Calculated properties

YPd<sub>3</sub> [P6<sub>3</sub>/mmc] / r²SCAN / Drude plasma frequency 3.66 eV / √⟨v_F²⟩ 5.61 ×10⁵ m/s / figure of merit ρ<sub>0λ</sub> 22.3 ×10⁻¹⁶ Ω m² / min. plasma freq. 3.44 eV / Drude plasma energy (maximum over directions) 4.06 eV / ρλ product along the best axis 17.2 ×10⁻¹⁶ Ω m²
Ba<sub>2</sub>GaBi<sub>5</sub> [I4mm] / r2SCAN+rVV10 / Drude plasma frequency 3.48 eV / √⟨v_F²⟩ 5.83 ×10⁵ m/s / figure of merit ρ<sub>0λ</sub> 27.6 ×10⁻¹⁶ Ω m² / min. plasma freq. 1.03 eV / Drude plasma energy (maximum over directions) 4.19 eV / ρλ product along the best axis 19.3 ×10⁻¹⁶ Ω m²
HfNbSe<sub>4</sub> [C2/m] / r2SCAN+rVV10 / Drude plasma frequency 3.27 eV / √⟨v_F²⟩ 4.95 ×10⁵ m/s / figure of merit ρ<sub>0λ</sub> 23.5 ×10⁻¹⁶ Ω m² / min. plasma freq. 1.16 eV / Drude plasma energy (maximum over directions) 4.17 eV / ρλ product along the best axis 15.0 ×10⁻¹⁶ Ω m²
SrRhPtGe<sub>2</sub> [I-4m2] / r²SCAN / Drude plasma frequency 3.91 eV / √⟨v_F²⟩ 4.00 ×10⁵ m/s / figure of merit ρ<sub>0λ</sub> 15.0 ×10⁻¹⁶ Ω m² / min. plasma freq. 3.79 eV / Drude plasma energy (maximum over directions) 4.15 eV / ρλ product along the best axis 14.2 ×10⁻¹⁶ Ω m²
ordered Zr<sub>4.5</sub>Ti<sub>0.5</sub>In [P4/mmm] / r²SCAN / Drude plasma frequency 2.68 eV / √⟨v_F²⟩ 2.62 ×10⁵ m/s / figure of merit ρ<sub>0λ</sub> 19.0 ×10⁻¹⁶ Ω m² / min. plasma freq. 2.37 eV / Drude plasma energy (maximum over directions) 2.82 eV / ρλ product along the best axis 16.8 ×10⁻¹⁶ Ω m²
Mn<sub>17</sub>Si<sub>2</sub>C<sub>4</sub> [P2<sub>1</sub>/m] / r²SCAN / Drude plasma frequency 0.80 eV / √⟨v_F²⟩ 0.73 ×10⁵ m/s / figure of merit ρ<sub>0λ</sub> 63.7 ×10⁻¹⁶ Ω m² / min. plasma freq. 0.66 eV / Drude plasma energy (maximum over directions) 0.95 eV / ρλ product along the best axis 50.1 ×10⁻¹⁶ Ω m²
Ti<sub>2</sub>Ta<sub>4</sub>Nb<sub>5</sub> [P-1] / r²SCAN / Drude plasma frequency 4.90 eV / √⟨v_F²⟩ 3.47 ×10⁵ m/s / figure of merit ρ<sub>0λ</sub> 7.84 ×10⁻¹⁶ Ω m² / min. plasma freq. 4.63 eV / Drude plasma energy (maximum over directions) 5.31 eV / ρλ product along the best axis 6.72 ×10⁻¹⁶ Ω m²